Within HSE06, Ti2SiGe3 [C2] is found to have an electronic density of states near the Fermi level (within about 0.2 eV) of 0.286 states/eV per atom.
monoclinic Cu₂MoTaTi₂ [P2₁/m] (superlattice with 2/2 periodicity) was studied in r2SCAN, where its ρ equals 9.235 g/cm3, its average nearest-neighbor distance equals 2.632 Å, its lattice parameter along the a axis equals 6.389 Å, its length of lattice vector b equals 3.168 Å, its unit-cell edge length c equals 8.881 Å and its conventional unit cell angle β equals 91.31 deg.
monoclinic Bi₂Sr₄O [P2₁/m] was studied in r2SCAN+rVV10, where its V_zz(O) equals -0.80 ×10²¹ V/m², its EFG asymmetry parameter η at the O site equals 0.03, its modulus of the oxygen nuclear quadrupole coupling e²Qq/h equals 0.495 MHz and its max. NQR freq. (O) equals 0.148 MHz.
Within r2SCAN+rVV10 with HSE06 band edges, rhodium (100) (Fm3̄m)/boron suboxide (011̄2) (R3̄m), lattice match 2 (remark: this method failed a lab check: a barrier's change between two metals on one substrate) is found to have an n-SBH of 1.62 eV and a p-SBH of 1.18 eV.
rhombohedral GaZnPt₂Sc₄ [R3̄m] was studied in r2SCAN, where its small-sphere absorption in water over the 400–700 nm range equals 19 μm²/μm³ and its small-sphere absorption in water over the 700–1350 nm range equals 10 μm²/μm³.
Free carriers (electrons) in monoclinic ZnSb₂ [P2₁/c] was studied in r2SCAN + SOC (remark: The undoped crystal's own electrons and holes change the coefficient by 10 μV/K or more up to 10¹⁸ per cm³ at 600 K and up to 10¹⁹ at 900 K, and the second set's often at heavier doping and lower temperature too. Those values hang on the gap, and on giving electrons and holes the same relaxation time. r2SCAN usually makes a gap too narrow. HSE06 gives these bands a gap of 0.80 eV), where its maximum power factor per unit relaxation time (PF/τ) for Seebeck magnitudes ≥ 100 μV/K at 300 K equals 10 ×10¹⁰ W/(m K² s).
Within r2SCAN, CaLaIr2Al [Imm2] is found to have an electronic density of states N(E_F) with SO coupling of 0.52 per eV per atom and a cohesive energy with SOC of 5.24 eV/atom.
tetragonal CuRh₄Ni [P4/mmm] was studied in r2SCAN + SOC, where its Ni orbital moment for magnetization along the c axis equals 0.075 μ_B and its Cu orbital moment for magnetization along the c axis equals 0.003 μ_B.